Calculated properties

Compound & Method & Remark & Result \\
\hline
film of cubic NbIr$_{3}$(111) on rhombohedral MgB$_{9}$N(0001) & r2SCAN+rVV10 & this method failed a lab check: work of separation & work of separation per unit area 5.92 J/m^2 \\
film of cubic Al(100) on orthorhombic Nd$_{2}$S$_{3}$(100) & r2SCAN+rVV10 & this method failed a lab check: work of separation & work of separation per unit area 0.656 J/m^2 \\
P63/mmc Co(0001) on P63/mmc La(0001) & r2SCAN+rVV10 & - & work of separation per unit area 3.04 J/m^2; shortest film–substrate distance 2.59 angstrom; contact potential V$_{c}$ 1.71 eV \\
I41/amd HfSiO4(100) on R-3m Al4C3(0001) & r2SCAN+rVV10 & - & work of separation per unit area 0.910 J/m^2; shortest film–substrate distance 1.90 angstrom; dipole potential step across the interface -0.348 eV \\
film of tetragonal Cu$_{2}$CdGeTe$_{4}$(103) on rhombohedral MoS$_{2}$(0001) & r2SCAN+rVV10 & - & work of separation per unit area 0.25 J/m^2; shortest film–substrate distance 2.28 angstrom; dipole potential step across the interface 0.07 eV \\
film of hexagonal NbSi$_{2}$(0001) on cubic CoSi$_{2}$(111) & r2SCAN+rVV10 & - & work of separation per unit area 3.06 J/m^2; shortest film–substrate distance 2.27 angstrom; contact potential V$_{c}$ -0.99 eV \\
film of trigonal Ti$_{6}$O(10-11) on SiC(110) [F-43m] & r2SCAN+rVV10 & this method failed a lab check: work of separation & work of separation per unit area 4.29 J/m^2 \\
film of tetragonal IrO$_{2}$(110) on rhombohedral PdCoO$_{2}$(01-15) & r2SCAN+rVV10 & - & work of separation per unit area 1.97 J/m^2; shortest film–substrate distance 1.93 angstrom; contact potential V$_{c}$ 1.72 eV \\
film of rhombohedral Ba$_{2}$NF(0001) on cubic CaF$_{2}$(111) & r2SCAN+rVV10 & - & work of separation per unit area 0.77 J/m^2; shortest film–substrate distance 2.16 angstrom; dipole potential step across the interface 0.72 eV \\
Fm-3m MgS(100) on Fddd BaAu2P4(111) & r2SCAN+rVV10 & - & work of separation per unit area 0.61 J/m^2; shortest film–substrate distance 2.34 angstrom; dipole potential step across the interface -0.01 eV \\
film of cubic ScPd$_{3}$(110) on tetragonal Bi$_{2}$O$_{2}$Se(103) & r2SCAN+rVV10 & this method failed a lab check: work of separation & work of separation per unit area 2.00 J/m^2 \\
R-3 La4Ti3O12(0001) on R-3m Al4C3(0001) & r2SCAN+rVV10 & - & work of separation per unit area 1.31 J/m^2; shortest film–substrate distance 2.05 angstrom; dipole potential step across the interface -1.56 eV \\
Pnma Co2Si(100) on Fm-3m Cs2SnCl6(100) & r2SCAN+rVV10 & this method failed a lab check: work of separation & work of separation per unit area 0.52 J/m^2 \\
Re(0001) coating on GaN(10−10) & r2SCAN+rVV10 & this method failed its lab check & interface separation energy 2.46 J/m^2; work of adhesion (limited to the metal's work of cohesion) 2.46 J/m^2; contact angle 104 ° \\
film of cubic PrH$_{2}$(110) on rhombohedral LaAlO$_{3}$(10-14) & r2SCAN+rVV10 & this method failed a lab check: work of separation & work of separation per unit area 1.72 J/m^2 \\
film of trigonal CaMg$_{2}$As$_{2}$(0001) on cubic ZrO$_{2}$(111) & r2SCAN+rVV10 & - & work of separation per unit area 0.748 J/m^2; shortest film–substrate distance 1.99 angstrom; dipole potential step across the interface 0.0640 eV \\